With r2SCAN, harmonic, we obtain for Fe4AlGeSi4 (P4/mmm) a min ω_opt(Γ) (r2SCAN, < 0 if imaginary) of 54 cm-1, an ω_max(Γ) (r2SCAN, no LO-TO splitting) of 502 cm-1, a DFT (r2SCAN) frequency of the lowest-lying period-doubling lattice mode (imaginary taken as negative) of -71 cm-1, a largest imaginary phonon frequency (r2SCAN, given as negative, 0 if none) of -71 cm-1 and an upper limit of the r2SCAN phonon spectrum of 502 cm-1. Calculations on BeGeAsP (I212121) with r²SCAN yield an electric field gradient V_zz at P of -8.66 ×10²¹ V/m² and an asymmetry parameter of the electric field gradient at P of 0.68. With r2SCAN+rVV10, we obtain for the interface between CuZn (110) and B-terminated TiB2 (0001) (aluminium diboride type) a work of separation of 3.76 J m⁻², an effective work of adhesion min(W_sep, 2γ_metal) of 3.23 J m⁻², a contact angle θ of 0 ° and an interlayer distance at the interface of 1.86 Å. Calculations on SrZrO3/BaTiO3 on BaTiO3(001) with a dielectric-dependent hybrid + spin-orbit coupling yield a valence band discontinuity ΔE_v (positive if higher in SrZrO3) of -0.838 eV, a calculated energy gap of SrZrO3 of 5.901 eV and a calculated energy gap of BaTiO3 of 3.187 eV.